Simulation summary

Crystal & Space group & Case & experimental value & Theory & Remark & Effective mass of electrons [m_e] \\
\hline
O3-NaRhO2 & R-3m & -4.5% biaxial strain in the (0001) plane & - & MS2 & - & 0.74 \\
Hf$_{3}$N$_{2}$O$_{3}$ & Cmcm, orthorhombic & uniaxial [100] strain of -2.25%, laterally clamped & - & GGA-PBEsol & - & 0.82 \\
antifluorite Ca$_{2}$Si & - & - & - & GGA-PBEsol & - & 0.37 \\
zincblende ZnSe & - & - & electron mass = 0.14 m_e (zincblende, 300 K) & GGA-PBEsol & - & 0.09 \\
rocksalt SrSe & Fm$\bar{3}$m, cubic & ε_[001] = +0.75%, uniaxial & - & WC & doubtful & 0.37 \\
2H-SnS2 & P-3m1 & -3% biaxial strain in the (0001) plane, other dimensions held & - & PBE+rVV10L & - & 0.39 \\
GaGeS & R$\bar{3}$m, rhombohedral & - & - & r²SCAN & - & 0.19 \\
Sc$_{3}$GaAlN$_{5}$ & Cm, monoclinic & - & - & DFT-LDA & - & 0.37 \\
MgZn2S2Te & P3m1 & - & - & r²SCAN & - & 0.20 \\
MgHgS$_{2}$ & P$\bar{4}$m2, tetragonal & ε_[001] = -1%, uniaxial & - & revPBE & - & 0.17 \\
Cs$_{2}$AgAuBr$_{6}$ & I4/mmm, tetragonal & - & - & r²SCAN+rVV10 & - & 0.37 \\
Cu$_{4}$I$_{3}$Cl & P$\bar{4}$3m, cubic & - & - & r²SCAN+D3(BJ) & - & 0.22 \\
zincblende AlP & - & at 1 gigapascals & - & GGA-PBEsol & - & 0.31 \\
YInN2 & R-3m & - & - & DFT-LDA & - & 0.33 \\
K$_{2}$AgAuH$_{6}$ & I4/mmm, tetragonal & - & - & r²SCAN & - & 0.64 \\
zinc-blende CdS & F-43m & -2.25% biaxial strain in the (111) plane, other dimensions held & unstrained CdS (phase not stated): electron mass = 0.2 m_e (isotropic) & GLLB-SC & - & 0.17 \\